First-principles data

Zr8C4N3 (C2/m), (20-1) surface
functional: r2SCAN
E_surf: 1.72 J/m^2

TaMoO4 (I41md), (100) surface, 3.4 Å film
functional: PBEsol
E_surf: 1.46 J/m^2

ErRh₂Si₂(101) surface (I4/mmm), outermost layer half a layer of Er, subsurface Rh
functional: r2SCAN
E_surf: 2.14 J/m^2

TlDyTe2 (R-3m), (10-14) surface, ending in Te over TlDy
functional: r2SCAN+rVV10
E_surf: 0.43 J/m^2

LiErS₂(101̄4) surface (R3̄m)
functional: r2SCAN
E_surf: 0.54 J/m^2

TlAs (P63mc), (21-30) surface
functional: r2SCAN
E_surf: 0.31 J/m^2

Pb₂PtO₆(100) surface (P4₂/mnm)
functional: r2SCAN
E_surf: 1.16 J/m^2

Pd₆Ga₈Al(0001) surface (R3̄), film 10.3 angstroms in thickness
functional: r2SCAN
E_surf: 1.28 J/m^2

ScHf₃N(021) surface (Pmn2₁)
functional: r2SCAN
E_surf: 1.89 J/m^2

K₂(NO₂)(NO₃) (P1), (101̄) facet
functional: r2SCAN
E_surf: 0.18 J/m^2

Mg₂YAs₂(112̄0) surface (P3̄m1), film 10.7 angstroms in thickness
functional: HSE06
remark: doubtful: it includes the strain energy of another functional's geometry
E_surf: 0.89 J/m^2

double perovskite Ba₂MgMoO₆(111) surface, outermost layer half a layer of Mg, subsurface BaO₃
functional: r2SCAN
E_surf: 1.22 J/m^2

copper(II) sulfate(011) surface (Pnma), outermost layer half a layer of CuO₂, subsurface O
functional: r2SCAN
E_surf: 0.37 J/m^2

monoclinic WO2 (P21/c), (011) surface
functional: r2SCAN+U
E_surf: 1.63 J/m^2

Hf₂Pt₃Pd(110) surface (P4mm), film 7.2 angstroms in thickness
functional: PET-MAD-S 1.6 (machine-learned potential)
E_surf: 1.54 J/m^2

Au5Sn (R32), (11-20) surface
functional: r2SCAN
E_surf: 0.63 J/m^2

Sm₂Ir₃Ga₉(100) surface (Cmcm)
functional: r2SCAN
E_surf: 1.41 J/m^2

rhombohedral perovskite BiAlO₃(101̄4) surface
functional: r2SCAN
E_surf: 1.20 J/m^2

Zr₃Si(110) surface (P4₂/n), outermost layer 2 Zr, subsurface ZrSi
functional: r2SCAN
E_surf: 1.83 J/m^2

SrNi₂F₆(112̄0) surface (P3̄1m), film 10.4 angstroms in thickness
functional: SevenNet-0 (machine-learned potential)
E_surf: 0.62 J/m^2

TlLaF₄(001) surface (P4/mmm)
functional: r2SCAN
E_surf: 0.15 J/m^2

Nb₂Ni₅Cu(113) surface (P4/mmm), treated as non-magnetic
functional: r2SCAN
E_surf: 2.51 J/m^2

CaPdTeO₆(101̄2) surface (P3̄1c), outermost layer 2 O, subsurface 2 O and PdTe
functional: r2SCAN
E_surf: 1.19 J/m^2

MgCdZnSe₃(112̄0) surface (P3m1), film 6.2 angstroms in thickness
functional: LDA
remark: doubtful: it includes the strain energy of another functional's geometry
E_surf: 0.50 J/m^2

ThPtSb₃(110) surface (Pbcm)
functional: r2SCAN
E_surf: 0.66 J/m^2

Ru₂Co(112̄0) surface (P6̄m2), film 4.0 angstroms in thickness
functional: r2SCAN
E_surf: 2.88 J/m^2

Hf4NbC5 (R-3m), (10-110) surface, ending in Hf4NbC5 over Hf4NbC5
functional: r2SCAN
E_surf: 1.74 J/m^2

TaIr₇(0001) surface (P6̄m2)
functional: r2SCAN
E_surf: 2.46 J/m^2

ZnBe3Te4 (P3m1), (11-20) surface
functional: r2SCAN+rVV10
E_surf: 0.44 J/m^2

Ti₃AuN(111) surface (Pm3̄m)
functional: PBEsol
E_surf: 2.57 J/m^2

Ag₂CdSnSeS₃(001) surface (Cm)
functional: r2SCAN+rVV10
E_surf: 0.38 J/m^2

Mg₆MnGa₂(101̄0) surface (P6̄2m), film 13.9 angstroms in thickness
functional: MS1
remark: not the ground state; doubtful: it includes the strain energy of another functional's geometry
E_surf: 0.73 J/m^2